First-principles data

Formula	Space group	Functional	R(450 nm) [%]	R(550 nm) [%]	R(633 nm) [%]	R(650 nm) [%]
Ca4Cu3Ag	Pmm2	r2SCAN	58	71	64	64
MoNiAs2	No. 194	r2SCAN	48	52	50	50
ScMgRh2	P4/mmm	r2SCAN	41	52	58	60
ordered Zr0.5Ti0.5N	No. 141	r2SCAN	33	64	86	88
SrMg2Ag4	No. 139	r2SCAN	69	77	81	81
Zr4AuAlN2	No. 187	r2SCAN	51	53	52	52
Ca6In2N	Fm-3m	r2SCAN	40	48	46	46
Y5GeP4	No. 87	r2SCAN	30	31	33	34